Calculated properties

Within r²SCAN, SrCa₂Pt₉ in R-3m is found to have an energy above the convex hull of 0.0 meV/atom, a cohesive energy (E_coh) of 5.58 eV atom⁻¹, a D(EF) of 0.50 per eV per atom, a bare Sommerfeld coefficient of 14.0 mJ/(mol K²), a ρ of 14.29 g/cm^3 and a ΔEf with SOC of -0.798 eV atom⁻¹.
Within r²SCAN, LuB₂C in Pbam is found to have an energy above the convex hull of 0.0 meV/atom, a cohesive energy (E_coh) of 6.71 eV atom⁻¹, a D(EF) of 0.18 per eV per atom, a bare Sommerfeld coefficient of 1.72 mJ/(mol K²) and a ρ of 8.59 g/cm^3.